Calculated properties

Sr₂Mn₃(HPO₄)₂(PO₄)₂ in #14 | r²SCAN+U | S_vib(50 K) 38 J/(mol K) | S_vib(100 K) 140 J/(mol K) | S_vib(200 K) 332 J/(mol K) | S_vib(298 K) 489 J/(mol K) | S_vib(600 K) 842 J/(mol K) | S_vib(1000 K) 1148 J/(mol K)
PaS₂I in #59 | r²SCAN+rVV10 | S_vib(50 K) 23.6 J/(mol K) | S_vib(100 K) 56.8 J/(mol K) | S_vib(200 K) 109.2 J/(mol K) | S_vib(298 K) 145.2 J/(mol K) | S_vib(600 K) 212.4 J/(mol K) | S_vib(1000 K) 262.8 J/(mol K)
CaRuO₃ in #63 | PET-OMAD-S (machine-learned potential) | linear CTE α_avg (300 K) 9.232 ppm/°C | Grüneisen coefficient at a temperature of 300 K 1.520 | heat capacity at room temperature under constant pressure 100.40 J/(mol K) | entropy S at T = 298.15 K 94.80 J/(mol K)
V₂CO in #194, sheared by +1.2% between the [0001] and [11̄00] axes | PBEsol+DMFT | electronic specific heat coefficient 6.084 mJ/(mol K²)
MgIr₂Si₂ in #139 | r2SCAN | E_hull 48 meV/atom | E_coh 5.76 eV/atom | DOS at the Fermi level 0.26 per eV per atom | bare electronic specific heat coefficient γ 3.05 mJ/(mol K²) | density ρ 9.81 g/cm³ | formation energy per atom including spin-orbit coupling -0.676 eV/atom
SrAuGe in #194 | r2SCAN | E_hull 12 meV/atom | E_coh 3.77 eV/atom | DOS at the Fermi level 0.51 per eV per atom | bare electronic specific heat coefficient γ 3.57 mJ/(mol K²) | density ρ 7.77 g/cm³ | formation energy per atom including spin-orbit coupling -0.759 eV/atom
rock-salt ZrN in Fm-3m | r2SCAN | C_V,m at 50 K 4.6 J/(mol K) | C_V,m at 100 K 16.2 J/(mol K) | C_V,m at 200 K 31.8 J/(mol K) | C_V,m at 298 K 39.8 J/(mol K) | C_V,m at 600 K 47.0 J/(mol K) | C_V,m at 1000 K 48.8 J/(mol K); vs experimental value: heat capacity = 40.44 J/(mol K) (298.15 K)
Y3Ag4Ga4 in Immm | r2SCAN | E_hull 44 meV/atom | E_coh 3.68 eV/atom | DOS at the Fermi level 0.44 per eV per atom | bare electronic specific heat coefficient γ 11.3 mJ/(mol K²) | density ρ 7.27 g/cm³
TaMoAs₂ in #44, -2% isotropic strain within the (100) plane | PBEsol+DMFT | electronic specific heat coefficient 3.596 mJ/(mol K²)
ZnSnP₂O₇ in #2 | r2SCAN | C_V,m at 50 K 43 J/(mol K) | C_V,m at 100 K 88 J/(mol K) | C_V,m at 200 K 147 J/(mol K) | C_V,m at 298 K 184 J/(mol K) | C_V,m at 600 K 239 J/(mol K) | C_V,m at 1000 K 260 J/(mol K)
Mg2Ni2Ta2O9 in P-3c1 | r²SCAN+U | C_V,m at 50 K 30 J/(mol K) | C_V,m at 100 K 100 J/(mol K) | C_V,m at 200 K 218 J/(mol K) | C_V,m at 298 K 280 J/(mol K) | C_V,m at 600 K 345 J/(mol K) | C_V,m at 1000 K 363 J/(mol K)
IrZnSn in #129 | r2SCAN | E_hull 67 meV/atom | E_coh 4.18 eV/atom | DOS at the Fermi level 0.27 per eV per atom | bare electronic specific heat coefficient γ 1.92 mJ/(mol K²) | density ρ 11.61 g/cm³ | formation energy per atom including spin-orbit coupling -0.213 eV/atom
RhTiTe4 in C2/m | r²SCAN+rVV10 | E_hull 76 meV/atom | E_coh 4.04 eV/atom | DOS at the Fermi level 0.38 per eV per atom | bare electronic specific heat coefficient γ 5.40 mJ/(mol K²) | density ρ 6.87 g/cm³ | formation energy per atom including spin-orbit coupling -0.576 eV/atom
Ca₅MgAg₆ in #71 | r2SCAN | E_hull 40 meV/atom | E_coh 2.70 eV/atom | DOS at the Fermi level 0.59 per eV per atom | bare electronic specific heat coefficient γ 16.8 mJ/(mol K²) | density ρ 5.05 g/cm³
Ti₃V₃Ga₂ in #155 | r2SCAN | E_hull 51 meV/atom | E_coh 4.50 eV/atom | DOS at the Fermi level 0.75 per eV per atom | bare electronic specific heat coefficient γ 14.24 mJ/(mol K²) | density ρ 5.97 g/cm³
BiGaCrO₅ in #15 | r²SCAN+U | E_hull 92 meV/atom | DOS at the Fermi level 0.17 per eV per atom | bare electronic specific heat coefficient γ 3.20 mJ/(mol K²) | density ρ 7.07 g/cm³ | formation energy per atom including spin-orbit coupling -1.769 eV/atom
Nb₁₄PtSn in #65 | r2SCAN | E_hull 50 meV/atom | E_coh 6.32 eV/atom | DOS at the Fermi level 0.90 per eV per atom | bare electronic specific heat coefficient γ 34.1 mJ/(mol K²) | density ρ 9.31 g/cm³ | formation energy per atom including spin-orbit coupling -0.134 eV/atom
amorphous Si37B34Y29 oxide | r²SCAN+rVV10 (remark: a learned potential made the glass) | vibrational entropy at 300 K 1.84 k_B per atom | zero-point energy 101 meV/atom
La₂NiPd in #11 | r2SCAN | E_hull 16 meV/atom | E_coh 4.69 eV/atom | DOS at the Fermi level 0.75 per eV per atom | bare electronic specific heat coefficient γ 7.08 mJ/(mol K²) | density ρ 7.60 g/cm³
Pt₅CuSi in #123 | r2SCAN | E_hull 52 meV/atom | E_coh 5.65 eV/atom | DOS at the Fermi level 0.73 per eV per atom | bare electronic specific heat coefficient γ 12.04 mJ/(mol K²) | density ρ 16.91 g/cm³ | formation energy per atom including spin-orbit coupling -0.342 eV/atom
HfCo₆As₄ in #187 | r2SCAN | E_hull 75 meV/atom | E_coh 4.46 eV/atom | DOS at the Fermi level 0.32 per eV per atom | bare electronic specific heat coefficient γ 8.4 mJ/(mol K²) | density ρ 9.71 g/cm³ | formation energy per atom including spin-orbit coupling -0.260 eV/atom
6H-RbMgH₃ | r2SCAN | S_vib(50 K) 9.5 J/(mol K) | S_vib(100 K) 27.0 J/(mol K) | S_vib(200 K) 56.5 J/(mol K) | S_vib(298 K) 81.0 J/(mol K) | S_vib(600 K) 142.0 J/(mol K) | S_vib(1000 K) 198.0 J/(mol K)
Y6Fe2Zn in Immm | r2SCAN | E_hull 69 meV/atom | E_coh 3.97 eV/atom | DOS at the Fermi level 0.84 per eV per atom | bare electronic specific heat coefficient γ 17.73 mJ/(mol K²) | density ρ 5.14 g/cm³
Ba₈AgGe₂ in #12 | r2SCAN | E_hull 51 meV/atom | E_coh 2.79 eV/atom | DOS at the Fermi level 0.49 per eV per atom | bare electronic specific heat coefficient γ 12.6 mJ/(mol K²) | density ρ 4.63 g/cm³
Au₃As in #59 | r2SCAN | E_hull 166 meV/atom | E_coh 3.14 eV/atom | DOS at the Fermi level 0.23 per eV per atom | bare electronic specific heat coefficient γ 2.16 mJ/(mol K²) | density ρ 14.11 g/cm³ | formation energy per atom including spin-orbit coupling 0.150 eV/atom
Cu₅AlP in #123 | r2SCAN | E_hull 94 meV/atom | E_coh 3.90 eV/atom | DOS at the Fermi level 0.28 per eV per atom | bare electronic specific heat coefficient γ 4.69 mJ/(mol K²) | density ρ 7.01 g/cm³
Sc₅Co₄Ga in #123, +0.8% strain applied along the [100] axis | PBEsol+DMFT | electronic specific heat coefficient 20.75 mJ/(mol K²)
Y4TlIn3 in P4/mmm | r2SCAN | E_hull 25 meV/atom | E_coh 3.79 eV/atom | DOS at the Fermi level 0.54 per eV per atom | bare electronic specific heat coefficient γ 10.16 mJ/(mol K²) | density ρ 7.05 g/cm³ | formation energy per atom including spin-orbit coupling -0.583 eV/atom
Sc₃Mg₂In in #164 | r2SCAN | E_hull 6 meV/atom | E_coh 3.24 eV/atom | DOS at the Fermi level 0.78 per eV per atom | bare electronic specific heat coefficient γ 11.04 mJ/(mol K²) | density ρ 3.64 g/cm³
Sn3Te2Se in P-3m1 | r²SCAN+rVV10 | E_hull 19 meV/atom | E_coh 3.35 eV/atom | DOS at the Fermi level 0.005 per eV per atom | bare electronic specific heat coefficient γ 0.078 mJ/(mol K²) | density ρ 6.39 g/cm³ | formation energy per atom including spin-orbit coupling -0.317 eV/atom
GdRu₂P₂ in #139 | r2SCAN | E_coh 5.79 eV/atom | DOS at the Fermi level 0.30 per eV per atom | bare electronic specific heat coefficient γ 3.55 mJ/(mol K²) | density ρ 8.87 g/cm³
ZrPd₂Ga in #225 | PBEsol+DMFT | electronic specific heat coefficient 6.388 mJ/(mol K²)